Crystal; Symmetry; Case; Functional; Remark; Result
rhombohedral YAuS₂; R3̄m; Au vacancy, in the growth limit that most favours this defect; r²SCAN+rVV10 with HSE06 band edges; -; "formation energy (charge +1, Fermi level at VBM) 1.90 eV; formation energy (charge 0, Fermi level at VBM) 1.39 eV; formation energy (charge -1, Fermi level at VBM) 1.47 eV"
tetragonal ordered CuIn₀.₅Al₀.₅Se₂; I4̄; Al vacancy, in the growth limit that most favours this defect; r²SCAN with HSE06 band edges; -; formation energy (charge -3, Fermi level at VBM) 4.28 eV
monoclinic Y₄GeTe₄; C2/m; Te vacancy, 4i site, fractional coordinates 0.4, 0, 0.6, growth regime where this defect forms most readily; r²SCAN+rVV10 with HSE06 band edges; further charges may be stable; "formation energy (charge +2, Fermi level at VBM) 1.56 eV; formation energy (charge +1, Fermi level at VBM) 1.71 eV; formation energy (charge 0, Fermi level at VBM) 1.87 eV"
monoclinic Sr₆SeS₅; C2/m; Fe-on-Sr substitution, Wyckoff 8j, (x, y, z) = (0.25, 0.33, 0.75), defect E_f minimized over growth conditions; r²SCAN+rVV10 with HSE06 band edges; -; "formation energy (charge +3, Fermi level at VBM) 0.38 eV; formation energy (charge +2, Fermi level at VBM) 0.36 eV; formation energy (charge +1, Fermi level at VBM) 0.25 eV; formation energy (charge 0, Fermi level at VBM) 1.47 eV; formation energy (charge -1, Fermi level at VBM) 4.24 eV"
Y4C7; P21/c; interstitial H, in the growth that favours it most; r²SCAN with HSE06 band edges; -; "formation energy (charge +1, Fermi level at VBM) -0.53 eV; formation energy (charge 0, Fermi level at VBM) 0.64 eV; formation energy (charge -1, Fermi level at VBM) 2.26 eV"
orthorhombic CaLu₂O₄; Pnma; Cl-on-O substitution, 4c position, (x, y, z) = (0.08, 0.25, 0.58), growth chemical potentials minimizing the defect's E_form; r²SCAN with HSE06 band edges; further charges may be stable; formation energy (charge +1, Fermi level at VBM) -2.17 eV
trirutile-type Li₂GeF₆; -; S-on-F substitution, Wyckoff 8j, (x, y, z) = (0.31, 0.31, 0.35), defect E_f minimized over growth conditions; r²SCAN with HSE06 band edges; further charges may be stable; "formation energy (charge +3, Fermi level at VBM) -5.72 eV; formation energy (charge +2, Fermi level at VBM) -3.60 eV; formation energy (charge +1, Fermi level at VBM) -0.49 eV; formation energy (charge 0, Fermi level at VBM) 2.88 eV; formation energy (charge -1, Fermi level at VBM) 8.50 eV"
X1-Lu₂SiO₅; -; As-on-Si substitution, in the growth limit that most favours this defect; r²SCAN with HSE06 band edges; -; "formation energy (charge +1, Fermi level at VBM) -2.38 eV; formation energy (charge 0, Fermi level at VBM) 1.63 eV; formation energy (charge -1, Fermi level at VBM) 4.96 eV"
strontium vanadate fluorapatite (Sr₅V₃O₁₂F); -; O on the F site, in the growth limit that most favours this defect; r²SCAN with HSE06 band edges; -; "formation energy (charge 0, Fermi level at VBM) 0.74 eV; formation energy (charge -1, Fermi level at VBM) 3.54 eV"
monoclinic Pr₂(HPO₃)₃·H₂O; P2₁/c; Ca-on-Pr substitution, Wyckoff 4e, x = 0.09, y = 0.21, z = 0.46, equilibrated with the competing phases the compound would decompose into; r²SCAN with HSE06 band edges; further charges may be stable; "formation energy (charge 0, Fermi level at VBM) 2.40 eV; formation energy (charge -1, Fermi level at VBM) 4.17 eV"
tetragonal As₂O₅; -; interstitial Li atom, assuming phase equilibrium with the bulk decomposition products; r²SCAN with HSE06 band edges; further charges may be stable; formation energy (charge +1, Fermi level at VBM) -2.15 eV
trigonal Se; -; As substitutional, in the growth limit that most favours this defect; r²SCAN+rVV10 with HSE06 band edges; -; formation energy (charge -1, Fermi level at VBM) 1.39 eV
monoclinic KNd(SO₄)₂·H₂O; P2₁/c; N-on-O substitution, crystallographic site 4e at (0.3, 0.54, 0.53), synthesis conditions most favoring the defect; r²SCAN with HSE06 band edges; -; "formation energy (charge +1, Fermi level at VBM) 1.20 eV; formation energy (charge 0, Fermi level at VBM) 3.38 eV; formation energy (charge -1, Fermi level at VBM) 6.90 eV"
α-quartz SiO2; P3221; interstitial Cu, in the growth that favours it most; r²SCAN with HSE06 band edges; -; "formation energy (charge +2, Fermi level at VBM) -2.94 eV; formation energy (charge +1, Fermi level at VBM) -1.60 eV; formation energy (charge 0, Fermi level at VBM) 4.72 eV; formation energy (charge -1, Fermi level at VBM) 10.52 eV"
LiNbO3-type ZnSnO3; R3c; Sb on Sn's site, in the growth that favours it most; r²SCAN with HSE06 band edges; -; formation energy (charge +1, Fermi level at VBM) -3.01 eV
trigonal TlHgGaF₆; P312; Ga on the Hg site, in the growth limit that most favours this defect; r²SCAN with HSE06 band edges; further charges may be stable; "formation energy (charge +1, Fermi level at VBM) -1.27 eV; formation energy (charge 0, Fermi level at VBM) 0.57 eV"
monoclinic BiGaIr₂S₆; P2₁/m; Pb-on-Bi substitution, in the growth limit that most favours this defect; r²SCAN with HSE06 band edges; -; "formation energy (charge 0, Fermi level at VBM) 1.04 eV; formation energy (charge -1, Fermi level at VBM) 1.08 eV"
triclinic ordered In₀.₅Ga₁.₅O₃; P1̄; Si-on-Ga substitution, 2i site, fractional coordinates 0.11, 0.17, 0.71, growth regime where this defect forms most readily; r²SCAN with HSE06 band edges; further charges may be stable; "formation energy (charge +1, Fermi level at VBM) -3.03 eV; formation energy (charge 0, Fermi level at VBM) 0.70 eV"
triclinic FeSi₄As₄; P1; Si vacancy, 1a (0.24, 0.35, 0.44), allowed μi giving the lowest defect ΔHf; r²SCAN with HSE06 band edges; further charges may be stable; "formation energy (charge -2, Fermi level at VBM) 4.21 eV; formation energy (charge -3, Fermi level at VBM) 5.73 eV; formation energy (charge -4, Fermi level at VBM) 7.55 eV"
YMgAlSe4; Imma; Y on Mg's site, in the growth that favours it most; r²SCAN+rVV10 with HSE06 band edges; Its formation energy is below zero at every Fermi level, so either the crystal takes up this defect in bulk, or a competing phase that would limit it isn't listed; "formation energy (charge +1, Fermi level at VBM) -1.62 eV; formation energy (charge 0, Fermi level at VBM) -0.25 eV"
tetragonal ThOSe; P4/nmm; Sm-on-Th substitution, in the growth limit that most favours this defect; r²SCAN with HSE06 band edges; -; "formation energy (charge 0, Fermi level at VBM) 0.64 eV; formation energy (charge -1, Fermi level at VBM) 0.65 eV"
trigonal Ba₃ZnNb₂O₉; P3̄m1; Co-on-Zn substitution, in the growth limit that most favours this defect; r²SCAN with HSE06 band edges; further charges may be stable; "formation energy (charge +3, Fermi level at VBM) -4.58 eV; formation energy (charge +2, Fermi level at VBM) -3.41 eV; formation energy (charge +1, Fermi level at VBM) -2.06 eV; formation energy (charge -1, Fermi level at VBM) 3.46 eV"
triclinic ordered Ga₀.₅Al₁.₅O₃; P1̄; interstitial H atom, in the growth limit that most favours this defect; r²SCAN with HSE06 band edges; -; "formation energy (charge +1, Fermi level at VBM) -1.85 eV; formation energy (charge -1, Fermi level at VBM) 6.72 eV"
orthorhombic K₂GeAs₂; Ibam; Sb-on-Ge substitution, in the growth limit that most favours this defect; r²SCAN+rVV10 with HSE06 band edges; -; "formation energy (charge +1, Fermi level at VBM) 0.36 eV; formation energy (charge 0, Fermi level at VBM) 1.05 eV; formation energy (charge -1, Fermi level at VBM) 2.26 eV"
orthorhombic Mg₂ZnSe₂S; Cmc2₁; Li-on-Mg substitution, in the growth limit that most favours this defect; r²SCAN with HSE06 band edges; further charges may be stable; "formation energy (charge +1, Fermi level at VBM) 1.91 eV; formation energy (charge 0, Fermi level at VBM) 0.97 eV; formation energy (charge -1, Fermi level at VBM) 1.91 eV"
sillimanite (Al₂SiO₅); -; Mg-on-Al substitution, 4a (0, 0, 0), allowed μi giving the lowest defect ΔHf; r²SCAN with HSE06 band edges; further charges may be stable; "formation energy (charge 0, Fermi level at VBM) 1.45 eV; formation energy (charge -1, Fermi level at VBM) 3.53 eV"
tetragonal Ta₉VO₂₅; I4̄; vanadium on the Ta site, 8g site at (0.12, 0.68, 1.0), under growth conditions most favorable to the defect; r²SCAN with HSE06 band edges; -; "formation energy (charge 0, Fermi level at VBM) 0.87 eV; formation energy (charge -1, Fermi level at VBM) 3.49 eV; formation energy (charge -2, Fermi level at VBM) 6.76 eV"
monoclinic LiGaW₂O₈; P2/c; interstitial H atom, in the growth limit that most favours this defect; r²SCAN with HSE06 band edges; further charges may be stable; "formation energy (charge +1, Fermi level at VBM) -2.71 eV; formation energy (charge 0, Fermi level at VBM) 1.06 eV; formation energy (charge -1, Fermi level at VBM) 6.58 eV"
tetragonal ordered Mg₀.₅Cd₀.₅SiP₂; I4̄; Mg on the Cd site, in the growth limit that most favours this defect; r²SCAN with HSE06 band edges; -; formation energy (charge 0, Fermi level at VBM) -0.04 eV
Y3GaS6; Cmc21; Ga vacancy, in the growth that favours it most; r²SCAN with HSE06 band edges; -; "formation energy (charge +3, Fermi level at VBM) 0.06 eV; formation energy (charge +2, Fermi level at VBM) 0.63 eV; formation energy (charge +1, Fermi level at VBM) 0.97 eV; formation energy (charge 0, Fermi level at VBM) 2.65 eV; formation energy (charge -1, Fermi level at VBM) 3.52 eV; formation energy (charge -3, Fermi level at VBM) 6.61 eV"
monoclinic AgInTeS; Cc; In vacancy, in the growth limit that most favours this defect; r²SCAN+rVV10 with HSE06 band edges; further charges may be stable; "formation energy (charge +1, Fermi level at VBM) 1.91 eV; formation energy (charge 0, Fermi level at VBM) 2.28 eV; formation energy (charge -1, Fermi level at VBM) 2.65 eV; formation energy (charge -2, Fermi level at VBM) 3.44 eV; formation energy (charge -3, Fermi level at VBM) 4.64 eV"
SrCuScSe2S; Cmcm; Mg on Sc's site, in the growth that favours it most; r²SCAN with HSE06 band edges; -; "formation energy (charge 0, Fermi level at VBM) 0.92 eV; formation energy (charge -1, Fermi level at VBM) 0.94 eV"